Computed values

We ran r²SCAN+U and HSE06 on LiFeAs2O7 [C2] and found that its vibrational frequency with the highest IR intensity is 815 cm-1, its integrated IR intensity (strongest peak) is 1642 km/mol, its infrared intensity sum is 8756 km/mol and its highest infrared-active longitudinal optical mode frequency is 999 cm-1.